Computed values

| crystal | space group | theory | remark | net moment [μB/formula unit] |
|---|---|---|---|---|
| LaOsN3 | R-3c | r2SCAN | - | 0.00 |
| Ba2Si | Fm-3m | HSE06 | - | 0.00 |
| HfVBr₆ | No. 146 | r2SCAN+U | the magnetic order is undecided | 3.00 |
| Cu₄SeSO₁₀ | No. 8 | LDA | - | 0.39 |
| Ba₇Ca₈ZnO₁₆ | No. 6 | r2SCAN0 | - | 0.00 |
| Hf₃Pt₂FeAl₃ | No. 189 | LDA | another spin order may be lower | 0.83 |
| MnAlO₃ | No. 148 | PBEsol | not the ground state | 4.0 |
| YbBe2P2 | P-3m1 | r2SCAN+rVV10 | - | 0.00 |
| MnSn₄ | No. 69 | HSE06 | - | 0.00 |
| Sr5Bi2Se2S6 | P-3m1 | r2SCAN+rVV10 | - | 0.00 |
| NaSi₂O₄(OH) | No. 9 | r2SCAN | - | 0.00 |
| Ga4Se3S | P63mc | HSE06+D3 | - | 0.00 |
| Ta₃Mn₈Zn | No. 156 | PBEsol | other calculations of this phase find no net moment | 0.61 |
| TiW15Ru48 | Fmm2 | r2SCAN | - | 0.00 |
| Sr₂BiFeO₆ | No. 14 | r2SCAN+U | - | 0.00 |
| Ba₃NiCu₂ | No. 63 | r2SCAN | - | 0.00 |
| UAs2 | Pnma | v2-sregTM | - | 2.00 |
| C38-type MnAlGe | - | HISS | - | 3.28 |
| Mn₇S₃Te₄ | No. 44 | BLYP | not the ground state | 34.17 |
| orthorhombic Ca₃Mn₂O₇ | No. 36 | r2SCAN+U | - | 0.00 |
| BiScSnO₆ | No. 30 | r2SCAN+rVV10 | - | 0.00 |
| BaTeO₃ | No. 221 | r2SCAN+rVV10 | - | 0.00 |
| Ce₂V₂C₃ | No. 12 | r2SCAN | - | 0.00 |
| MnTi₃Te₆ | No. 148 | r2SCAN | - | 2.93 |
| C14 ZrMn₂ | - | WC | other calculations of this phase find no net moment | 1.12 |
| Ag2NpI6 | R3 | r2SCAN+rVV10 | - | 0.00 |
| La2CeN3 | C2/c | r2SCAN | - | 0.00 |
| NbI4 | C2/m | r2SCAN+D4 | - | 0.00 |
| KAgS | Cmcm | r2SCAN+rVV10 | - | 0.00 |
| Mn3Fe2F12 | P622 | r2SCAN+U | - | 5.00 |
| Hf₄Os₃Ir | No. 229 | PBE | - | 0.00 |
| Ag₆GeO₄(SO₄) | No. 141 | r2SCAN | - | 0.00 |